We ran r2SCAN+rVV10 on the barium praseodymium indium selenide Ba2PrInSe5 (No. 36) and found that its 4p-projected electron count per Se site in the occupied bands is 4.9 and its normalized first moment of the occupied Se 4p projected density of states about the VBM is -1.50 eV.
We ran r2SCAN on CaLa2ZrO6 (R-3) and found that its 5d-projected electron count per La site in the occupied bands is 1.2, its normalized first moment of the occupied La 5d projected density of states about the VBM is -1.98 eV, its 4f-projected electron count per La site in the occupied bands is 0.2, its normalized first moment of the occupied La 4f projected density of states about the VBM is -1.19 eV, its 4d-projected electron count per Zr site in the occupied bands is 1.7 and its normalized first moment of the occupied Zr 4d projected density of states about the VBM is -2.51 eV.
We ran r2SCAN on La3PtIn3Ge2 (P-62m) and found that its 5s-projected electron count per In site in the occupied bands is 1.1, its occupied In 5s band centre relative to EF is -5.94 eV, its 5p-projected electron count per In site in the occupied bands is 1.9, its occupied In 5p band centre relative to EF is -3.13 eV, its 4s-projected electron count per Ge site in the occupied bands is 1.3 and its occupied Ge 4s band centre relative to EF is -8.50 eV.
We ran r2SCAN on ZrCo6Ga6 intermetallic (No. 71) and found that its 4p-projected electron count per Ga site in the occupied bands is 2.4 and its occupied Ga 4p band centre relative to EF is -4.08 eV.
When Ca5MgCu intermetallic (No. 123) is calculated with r2SCAN, the 3d-projected electron count per Cu site in the occupied bands is 9.9 and the occupied Cu 3d band centre relative to EF is -2.94 eV.
We ran r2SCAN on V4CH3 (No. 166) and found that its 3d-projected electron count per V site in the occupied bands is 4.0, its occupied V 3d band centre relative to EF is -2.18 eV, its 2p-projected electron count per C site in the occupied bands is 3.3, its occupied C 2p band centre relative to EF is -4.63 eV, its 1s-projected electron count per H site in the occupied bands is 1.2 and its occupied H 1s band centre relative to EF is -7.19 eV.
We ran r2SCAN on the scandium magnesium silicide ScMgSi (No. 139) and found that its 3d-projected electron count per Sc site in the occupied bands is 1.9, its occupied Sc 3d band centre relative to EF is -1.66 eV, its 3p-projected electron count per Si site in the occupied bands is 3.8 and its occupied Si 3p band centre relative to EF is -2.26 eV.
When the strontium bismuth copper telluride SrBiCuTe3 (No. 11) is calculated with r2SCAN+rVV10, the 6s-projected electron count per Bi site in the occupied bands is 2.0, the normalized first moment of the occupied Bi 6s projected density of states about the VBM is -11.27 eV, the 6p-projected electron count per Bi site in the occupied bands is 2.5, the 3d-projected electron count per Cu site in the occupied bands is 9.9, the normalized first moment of the occupied Cu 3d projected density of states about the VBM is -2.26 eV and the 5s-projected electron count per Te site in the occupied bands is 1.8.
We ran r2SCAN on Zr2Pt2In intermetallic (No. 127) and found that its 5p-projected electron count per In site in the occupied bands is 2.4 and its occupied In 5p band centre relative to EF is -3.01 eV.
We ran r2SCAN+rVV10 on Tl2Cr2TeSe6 (No. 12) and found that its 6s-projected electron count per Tl site in the occupied bands is 1.9, its normalized first moment of the occupied Tl 6s projected density of states about the VBM is -5.47 eV, its 6p-projected electron count per Tl site in the occupied bands is 1.0, its 3d-projected electron count per Cr site in the occupied bands is 4.7, its normalized first moment of the occupied Cr 3d projected density of states about the VBM is -2.66 eV and its 5s-projected electron count per Te site in the occupied bands is 2.0.
We ran r2SCAN+rVV10 on In2Bi intermetallic (No. 139) and found that its 5s-projected electron count per In site in the occupied bands is 1.4, its occupied In 5s band centre relative to EF is -4.51 eV, its 5p-projected electron count per In site in the occupied bands is 1.6, its 6s-projected electron count per Bi site in the occupied bands is 1.8, its occupied Bi 6s band centre relative to EF is -10.63 eV and its 6p-projected electron count per Bi site in the occupied bands is 3.0.
We ran r2SCAN on the yttrium bismuth nitride Y4BiN3 (No. 194) and found that its 4d-projected electron count per Y site in the occupied bands is 1.7, its occupied Y 4d band centre relative to EF is -3.40 eV, its 6s-projected electron count per Bi site in the occupied bands is 1.7, its occupied Bi 6s band centre relative to EF is -11.64 eV, its 6p-projected electron count per Bi site in the occupied bands is 3.5 and its occupied Bi 6p band centre relative to EF is -3.27 eV.